Q: What does r2SCAN meta-GGA give for MgSr2BaTe4 (space group P2/m)?
A: The cell volume V is 293.2 Å³, the number of formula units Z is 1 and the volume per atom is 36.66 Å³.

Task: estimate the r2SCAN+D4 result for KClF2 (space group R-3m).
Answer: cell volume V (hexagonal axes) 270.9 Å³, number of formula units Z 3 and volume per atom 22.58 Å³